Computed values

formula  symmetry  case  measured  functional  result
Li3AgLu4S8  P-3m1  -  -  r2SCAN  onset of strong absorption (10 per μm) 2.961 eV; reflectance at 589 nm 22.33 %; refractive index at 589 nm 2.788; extinction coefficient at 589 nm 0.090; refractive index at 193 nm 2.663; extinction coefficient at 193 nm 1.386
chalcopyrite MgSiAs₂  No. 122  +1.5% shear strain between [100] and [001]  -  GW (G0W0 from r²SCAN)  onset of strong absorption (10 per μm) 2.952 eV; reflectance at 589 nm 28.21 %; refractive index at 589 nm 3.265; extinction coefficient at 589 nm 0.001; refractive index at 193 nm 1.776; extinction coefficient at 193 nm 2.443
Sb2SeO6  Ccce  -  -  HSE06  onset of strong absorption (10 per μm) 4.138 eV; reflectance at 589 nm 15.71 %; refractive index at 589 nm 2.313; extinction coefficient at 589 nm 0.000; refractive index at 193 nm 2.706; extinction coefficient at 193 nm 1.138
Cu₂ZnGeSe₄  No. 31  -  -  r2SCAN  onset of strong absorption (10 per μm) 1.623 eV; reflectance at 589 nm 29.71 %; refractive index at 589 nm 3.149; extinction coefficient at 589 nm 0.841; refractive index at 193 nm 2.233; extinction coefficient at 193 nm 1.927
AlBiSe  No. 62  -  -  PBEsol  onset of strong absorption (10 per μm) 1.479 eV; reflectance at 589 nm 45.25 %; refractive index at 193 nm 1.248; extinction coefficient at 193 nm 2.115
YSeCl  F-43m  on the lattice of LaSeCl  -  PBEsol  onset of strong absorption (10 per μm) 2.955 eV; reflectance at 589 nm 22.56 %; refractive index at 589 nm 2.809; extinction coefficient at 589 nm 0.000; refractive index at 193 nm 1.735; extinction coefficient at 193 nm 1.615
Pd₂PtHg₂O₈  No. 12  -  -  PBEsol  onset of strong absorption (10 per μm) 1.390 eV; reflectance at 589 nm 31.51 %; refractive index at 589 nm 3.235; extinction coefficient at 589 nm 0.978; refractive index at 193 nm 1.028
SbTeBr  No. 156  -  -  TM  onset of strong absorption (10 per μm) 1.768 eV; reflectance at 589 nm 43.05 %; refractive index at 589 nm 4.554; extinction coefficient at 589 nm 1.066; refractive index at 193 nm 0.636; extinction coefficient at 193 nm 1.379
HgMoO₄  No. 13  -  -  r2SCAN  onset of strong absorption (10 per μm) 2.788 eV; refractive index at 589 nm 2.931; extinction coefficient at 589 nm 0.020; refractive index at 193 nm 1.664; extinction coefficient at 193 nm 1.130
InGaTe3  Cmc21  -  -  rev-vdW-DF2  onset of strong absorption (10 per μm) 1.359 eV; reflectance at 589 nm 45.04 %; refractive index at 589 nm 4.259; extinction coefficient at 589 nm 1.827; refractive index at 193 nm 1.044
CaSnN₂  No. 129  on the lattice of CaZrN2  -  MGGAC  onset of strong absorption (10 per μm) 3.053 eV; reflectance at 589 nm 19.34 %; refractive index at 589 nm 2.563; extinction coefficient at 589 nm 0.118; refractive index at 193 nm 2.180; extinction coefficient at 193 nm 1.371
YBiC₃N₆  No. 8  -  -  r2SCAN  onset of strong absorption (10 per μm) 2.870 eV; reflectance at 589 nm 20.39 %; refractive index at 589 nm 2.647; extinction coefficient at 589 nm 0.000; refractive index at 193 nm 2.011; extinction coefficient at 193 nm 1.323
cubic perovskite KNbO₃  -  +3% uniaxial strain along [001]  unstrained KNbO3 (Amm2): refractive index = 2.2912 (single crystal, at 600 nm)  PBEsol  onset of strong absorption (10 per μm) 2.333 eV; reflectance at 589 nm 25.64 %; refractive index at 589 nm 3.049; extinction coefficient at 589 nm 0.081; refractive index at 193 nm 1.714
Ba₂BiTaO₆  No. 12  +0.75% uniaxial strain along [001]  -  evGW0@PBEsol  onset of strong absorption (10 per μm) 4.290 eV; reflectance at 589 nm 14.83 %; refractive index at 589 nm 2.252; extinction coefficient at 589 nm 0.000; refractive index at 193 nm 2.698; extinction coefficient at 193 nm 1.449
BaZn2Si2O7  Cmcm  +3% shear strain between [100] and [001]  -  PBEsol  onset of strong absorption (10 per μm) 5.127 eV; reflectance at 589 nm 8.359 %; refractive index at 589 nm 1.813; extinction coefficient at 589 nm 0.000; refractive index at 193 nm 2.082; extinction coefficient at 193 nm 0.334
Al4GeO4  Cmc21  -  -  r²SCANh  onset of strong absorption (10 per μm) 4.604 eV; reflectance at 589 nm 11.57 %; refractive index at 589 nm 2.031; extinction coefficient at 589 nm 0.000; refractive index at 193 nm 1.911; extinction coefficient at 193 nm 1.615
AlHf2NbO8  I-4m2  -2.4% biaxial strain in the (001) plane  -  HLE17  onset of strong absorption (10 per μm) 4.157 eV; reflectance at 589 nm 13.30 %; refractive index at 589 nm 2.148; extinction coefficient at 589 nm 0.000; refractive index at 193 nm 2.541; extinction coefficient at 193 nm 0.996
Ag2HgSnS2Se2  C2  -  -  r2SCAN  onset of strong absorption (10 per μm) 1.569 eV; reflectance at 589 nm 26.05 %; refractive index at 589 nm 2.807; extinction coefficient at 589 nm 0.831; refractive index at 193 nm 2.106; extinction coefficient at 193 nm 1.614
ScAl₃N₄  No. 38  C2 order  -  TASK  onset of strong absorption (10 per μm) 5.208 eV; reflectance at 589 nm 12.98 %; refractive index at 589 nm 2.127; extinction coefficient at 589 nm 0.000; refractive index at 193 nm 2.427; extinction coefficient at 193 nm 0.952
SiCl4  I-43m  -  -  HSE06+D3  onset of strong absorption (10 per μm) 7.979 eV; reflectance at 589 nm 4.268 %; refractive index at 589 nm 1.521; extinction coefficient at 589 nm 0.000; refractive index at 193 nm 1.704; extinction coefficient at 193 nm 0.000
4H-SnS₂  -  at 8 GPa  SnS2 (P-3m1) at ambient pressure: refractive index = 2.85 (in the basal plane)  r²SCAN+rVV10  onset of strong absorption (10 per μm) 2.515 eV; reflectance at 589 nm 29.95 %; refractive index at 589 nm 3.417; extinction coefficient at 589 nm 0.064; refractive index at 193 nm 2.730; extinction coefficient at 193 nm 2.803
SrAg₂Se₂  No. 139  -  -  LDA  onset of strong absorption (10 per μm) 1.558 eV; reflectance at 589 nm 36.02 %; refractive index at 589 nm 3.358; extinction coefficient at 589 nm 1.414; refractive index at 193 nm 1.783; extinction coefficient at 193 nm 2.046